[SevenNet-0 (machine-learned potential)] LiNO3 (space group R-3c): unit cell volume (hexagonal axes) = 302.0 Å³, number of atoms in the cell = 30